Sn2O3 (C2/m); r2SCAN+D3(BJ); unit-cell edge length a 14.58 Å; unit-cell parameter b 3.214 Å; lattice constant c 7.920 Å; density 6.013 g cm⁻³; average nearest-neighbor distance 2.072 Å; conventional unit cell angle β 121.8 deg
Fr2WBr6 (Fm-3m, #225); r2SCAN+U+rVV10; formation enthalpy -1.32 eV per atom
Y3Mg3PtAl2 (P-62m, #189); DFT-r2SCAN; avg. Bader charge (Y) 1.51 e; avg. Bader charge (Mg) 1.38 e; avg. Bader charge (Pt) -3.59 e; avg. Bader charge (Al) -2.54 e
PrRu4B4 (I41/acd); DFT-r2SCAN; ε′(633 nm) 5.0; imaginary part of the dielectric function at 633 nm 29
Cu2AgAu (P4/mmm); DFT-r2SCAN; ε′(633 nm) -11; imaginary part of the dielectric function at 633 nm 5.1
Na2Ag3Cd (R-3m, #166); DFT-r2SCAN; avg. Bader charge (Na) 0.79 e; avg. Bader charge (Ag) -0.48 e; avg. Bader charge (Cd) -0.13 e
Ni9SnSi2 (P4/mmm, #123); DFT-r2SCAN; elastic shear modulus 103 GPa; modulus of elasticity 267 GPa
C16H19FO (P2_1, #4); r2SCAN+rVV10 shifted to the HSE06 gap; n (λ = 589 nm, E at 39° to c) 1.62; b-axis refractive index at 589 nm 1.75; refractive index at 589 nm in a direction 18° from the a axis 1.76
Ti3Ir (Immm); DFT-r2SCAN; unscreened Drude plasma frequency ħω_p 3.74 eV; smallest principal Drude plasma energy ħω_p 3.08 eV; lowest volume plasmon energy Ep 13.64 eV; quasi-static Q_LSPR (−ε1/ε2) at 633 nm 0.03; solar absorptance αs (opaque) 41 %; T_lum (film thickness 10 nm) 18 %
MgZn2As2(10-11) surface (P-3m1, #164); r2SCAN+rVV10; E_vac − E_VBM 4.28 eV
Y2CdGe2 (P4/mbm, #127); DFT-r2SCAN; high-frequency edge of the phonon DOS 244 cm-1; first moment of the normalized phonon density of states 136 cm-1; Debye temperature from the first moment of the phonon density of states 261 K; widest gap in the phonon density of states 21 cm-1; ZPE 25.3 meV atom⁻¹; gravimetric heat capacity at constant volume (298 K) 0.275 J g⁻¹ K⁻¹
W7Ni6 (R-3m), (10-11) surface, 8.1 Å film; r2SCAN+rVV10; WF 4.71 eV
antarcticite (CaCl2·6H2O), (10-11)-oriented surface, outermost layer H, subsurface HO (out of HO2), H, H, O and H, from the bulk band edges; DFT-HSE06; CBM depth below vacuum 1.00 eV
ZnFeF4 (Cmmm, #65); r2SCAN+U; bulk modulus B0 116 GPa
ZnO (F-43m, #216); DFT-r2SCAN; convex hull distance ΔE_hull 9 meV atom⁻¹; cohesion energy 3.78 eV per atom; density 5.73 g cm⁻³ [experiment: ZnO (P63mc): cohesive energy = 173.8 kcal/mol; ZnO (zincite, P63mc): density = 5.68 g/cm³ (from specific gravity)]
VO2Te (C2/m); r2SCAN+U; volume per atom 14.1 Å3/atom